Computed values

[r2SCAN+rVV10] Rb2PuTe3 (C2/m): Rb 4p PDOS per atom integrated over occupied states = 6.0, centre of gravity of the occupied Rb 4p states with respect to the top of the valence band = -10.72 eV, Pu 6d PDOS per atom integrated over occupied states = 2.4, Pu 5f PDOS per atom integrated over occupied states = 5.2, centre of gravity of the occupied Pu 5f states with respect to the top of the valence band = -1.18 eV, Te 5s PDOS per atom integrated over occupied states = 1.7
[r2SCAN] Ni8Ir2Zn (C2/m): Ni 3d PDOS per atom integrated over occupied states = 8.8, occupied Ni 3d band centre relative to EF = -2.18 eV, Ir 5d PDOS per atom integrated over occupied states = 8.0, occupied Ir 5d band centre relative to EF = -3.76 eV, Zn 3d PDOS per atom integrated over occupied states = 10, occupied Zn 3d band centre relative to EF = -7.36 eV
[r2SCAN+rVV10] yttrium sesquiselenide (Fddd): Y 4d PDOS per atom integrated over occupied states = 1.8, Se 4p PDOS per atom integrated over occupied states = 4.7, centre of gravity of the occupied Se 4p states with respect to the top of the valence band = -1.80 eV
[r2SCAN] Ca2InGa2 (Cmmm): In 5s PDOS per atom integrated over occupied states = 1.4, occupied In 5s band centre relative to EF = -5.26 eV, In 5p PDOS per atom integrated over occupied states = 2.6, occupied In 5p band centre relative to EF = -1.75 eV, Ga 4s PDOS per atom integrated over occupied states = 1.3, occupied Ga 4s band centre relative to EF = -6.42 eV
[r2SCAN] CuMnIrS4 (Imma): S 3p PDOS per atom integrated over occupied states = 4.6, occupied S 3p band centre relative to EF = -4.18 eV
[r2SCAN] Mg3AgIn2 (P4/mmm): Ag 4d PDOS per atom integrated over occupied states = 9.9, occupied Ag 4d band centre relative to EF = -5.56 eV, In 5s PDOS per atom integrated over occupied states = 1.5, occupied In 5s band centre relative to EF = -5.43 eV, In 5p PDOS per atom integrated over occupied states = 2.8, occupied In 5p band centre relative to EF = -3.02 eV
[r2SCAN] PaFeH6 (R-3m): H 1s PDOS per atom integrated over occupied states = 1.0, centre of gravity of the occupied H 1s states with respect to the top of the valence band = -5.36 eV
[r2SCAN+rVV10] CaAuSb (R3m): Au 5d PDOS per atom integrated over occupied states = 9.8, occupied Au 5d band centre relative to EF = -5.24 eV, Sb 5s PDOS per atom integrated over occupied states = 1.8, occupied Sb 5s band centre relative to EF = -9.77 eV, Sb 5p PDOS per atom integrated over occupied states = 4.3, occupied Sb 5p band centre relative to EF = -3.01 eV
[r2SCAN] Ca3Mg9Ag2 (Immm): Ag 4d PDOS per atom integrated over occupied states = 9.9, occupied Ag 4d band centre relative to EF = -5.18 eV
[r2SCAN] RbK(BF4)2 (R-3m): Rb 4p PDOS per atom integrated over occupied states = 6.0, centre of gravity of the occupied Rb 4p states with respect to the top of the valence band = -6.09 eV, K 3p PDOS per atom integrated over occupied states = 6.0, centre of gravity of the occupied K 3p states with respect to the top of the valence band = -8.56 eV, B 2p PDOS per atom integrated over occupied states = 0.8, centre of gravity of the occupied B 2p states with respect to the top of the valence band = -3.91 eV
[r2SCAN] Sr2Pd4Sn3Bi (P-4m2): Pd 4d PDOS per atom integrated over occupied states = 9.4, occupied Pd 4d band centre relative to EF = -3.20 eV, Sn 5s PDOS per atom integrated over occupied states = 1.5, occupied Sn 5s band centre relative to EF = -7.50 eV, Sn 5p PDOS per atom integrated over occupied states = 2.9, occupied Sn 5p band centre relative to EF = -2.73 eV
[r2SCAN+rVV10] K2Zn2AsP (P-6m2): As 4p PDOS per atom integrated over occupied states = 4.7, centre of gravity of the occupied As 4p states with respect to the top of the valence band = -2.20 eV, P 3p PDOS per atom integrated over occupied states = 4.7, centre of gravity of the occupied P 3p states with respect to the top of the valence band = -2.28 eV
[r2SCAN] LiScPtIn (F-43m): Sc 3d PDOS per atom integrated over occupied states = 1.8, occupied Sc 3d band centre relative to EF = -1.95 eV, Pt 5d PDOS per atom integrated over occupied states = 9.0, occupied Pt 5d band centre relative to EF = -3.36 eV, In 5s PDOS per atom integrated over occupied states = 1.2, occupied In 5s band centre relative to EF = -6.01 eV
[r2SCAN+rVV10] Fr2SiCl6 (Fm-3m): Si 3p PDOS per atom integrated over occupied states = 2.0, Cl 3p PDOS per atom integrated over occupied states = 5.5, centre of gravity of the occupied Cl 3p states with respect to the top of the valence band = -1.47 eV
[r2SCAN+rVV10] CsAgBe2Cl6 (C2/c): Cs 5p PDOS per atom integrated over occupied states = 6.0, centre of gravity of the occupied Cs 5p states with respect to the top of the valence band = -6.68 eV, Ag 4d PDOS per atom integrated over occupied states = 9.9, centre of gravity of the occupied Ag 4d states with respect to the top of the valence band = -1.47 eV, Cl 3p PDOS per atom integrated over occupied states = 5.5, centre of gravity of the occupied Cl 3p states with respect to the top of the valence band = -2.30 eV
[r2SCAN+U] Mn3Cm2Sb3O14 (C2/m): Sb 5s PDOS per atom integrated over occupied states = 0.7, centre of gravity of the occupied Sb 5s states with respect to the top of the valence band = -9.50 eV, Sb 5p PDOS per atom integrated over occupied states = 1.1, centre of gravity of the occupied Sb 5p states with respect to the top of the valence band = -6.23 eV, O 2p PDOS per atom integrated over occupied states = 5.0, centre of gravity of the occupied O 2p states with respect to the top of the valence band = -3.77 eV
[r2SCAN] BaCoIrAs2 (I-4m2): Ba 5p PDOS per atom integrated over occupied states = 6.0, occupied Ba 5p band centre relative to EF = -14.14 eV, Co 3d PDOS per atom integrated over occupied states = 7.9, occupied Co 3d band centre relative to EF = -2.11 eV, Ir 5d PDOS per atom integrated over occupied states = 8.1, occupied Ir 5d band centre relative to EF = -3.41 eV
[r2SCAN] Y6Ir5Ga7 (P63/mcm): Ga 4p PDOS per atom integrated over occupied states = 2.3, occupied Ga 4p band centre relative to EF = -3.13 eV
[r2SCAN] TiVPd14 (P4/mmm): Ti 3d PDOS per atom integrated over occupied states = 2.6, occupied Ti 3d band centre relative to EF = -2.67 eV, V 3d PDOS per atom integrated over occupied states = 3.6, occupied V 3d band centre relative to EF = -2.06 eV, Pd 4d PDOS per atom integrated over occupied states = 9.3, occupied Pd 4d band centre relative to EF = -2.77 eV
[r2SCAN] ScMg15 (P-6m2): Sc 3d PDOS per atom integrated over occupied states = 2.3, occupied Sc 3d band centre relative to EF = -0.92 eV
[r2SCAN] SrYCuS3 (Pnma): Y 4d PDOS per atom integrated over occupied states = 1.9, Cu 3d PDOS per atom integrated over occupied states = 9.7, centre of gravity of the occupied Cu 3d states with respect to the top of the valence band = -1.84 eV, S 3p PDOS per atom integrated over occupied states = 5.0, centre of gravity of the occupied S 3p states with respect to the top of the valence band = -2.92 eV
[r2SCAN] Sc3TiRh4 (P4/mmm): Sc 3d PDOS per atom integrated over occupied states = 1.8, occupied Sc 3d band centre relative to EF = -2.82 eV, Ti 3d PDOS per atom integrated over occupied states = 2.7, occupied Ti 3d band centre relative to EF = -2.95 eV, Rh 4d PDOS per atom integrated over occupied states = 8.4, occupied Rh 4d band centre relative to EF = -3.17 eV
[r2SCAN] YSc2Zr3N6 (C2/m): N 2p PDOS per atom integrated over occupied states = 4.2, occupied N 2p band centre relative to EF = -4.60 eV
[r2SCAN] NbRu6Ga5 (Cmmm): Nb 4d PDOS per atom integrated over occupied states = 3.9, occupied Nb 4d band centre relative to EF = -3.23 eV, Ru 4d PDOS per atom integrated over occupied states = 7.4, occupied Ru 4d band centre relative to EF = -2.20 eV, Ga 4s PDOS per atom integrated over occupied states = 1.0, occupied Ga 4s band centre relative to EF = -7.43 eV